tin sesquiselenide (Pnma), (001)-oriented surface, 14.3 Å film / HSE06 / surface ionization energy: 5.51 eV
ordered AlP0.5As0.5 (R-3m), (11-20)-oriented surface, 7.2 Å film / r²SCAN+D4 / surface ionization energy: 4.87 eV
ScTlGeCl6, (11-20) surface slab, about 10 Å thick (on the ordered crystal's own axes) / HSE06 / ionization energy: 7.17 eV
Ba2Ge2Te5 (Pna2_1), (001)-oriented surface, top layer a half-occupied layer of Te, then Te and Ge, from the bulk band edges / r²SCAN+rVV10 / surface ionization energy: 5.58 eV
B3P2As (P3m1), (11-20)-oriented surface, 8.1 Å film / PBEsol / surface ionization energy: 5.51 eV
CsNa2H2F (Immm), (010)-oriented surface, 6.9 Å film / HSE06 / surface ionization energy: 4.73 eV
Mg3WO6 (R-3), (11-20)-oriented surface, top layer a half-occupied layer of Mg, then O, from the bulk band edges / HSE06 / surface ionization energy: 6.46 eV
KAlAs4 (Pnma), (013)-oriented surface / r²SCAN / surface ionization energy: 3.80 eV
Bi2Cu2O2TeSe (P4mm), (101)-oriented surface, top layer Se, then Cu, from the bulk band edges / HSE06 / surface ionization energy: 5.10 eV
Sc2SeS2 (Immm), (011)-oriented surface / r²SCAN / surface ionization energy: 6.22 eV
InAl4P4As (R3m), (11-20)-oriented surface, 7.9 Å film / HLE16 / surface ionization energy: 6.90 eV
tetragonal spinel lithium zinc niobate (P4_322), (110)-oriented surface, top layer a half-occupied layer of Zn, then Li2O2, from the bulk band edges / HSE06 / surface ionization energy: 7.53 eV
C8H8Cu2N8 (P2_1/c), (011)-oriented surface, top layer Cu (out of Cu2C2N), then C, N, N2H, H, CuC2N (out of Cu2C2N) and N, from the bulk band edges / HSE06 / surface ionization energy: 5.94 eV
LaFI2, two-dimensional structure, two layers, turned 180°, I over La / rev-vdW-DF2 / ionization energy: 6.56 eV
Ba2RuF8 (C2/m), (110)-oriented surface, top layer F, then Ba, from the bulk band edges / HSE06 / surface ionization energy: 6.71 eV
α-BaZr(PO4)2, (100)-oriented surface, top layer O, then O and P, from the bulk band edges / HSE06 / surface ionization energy: 10.49 eV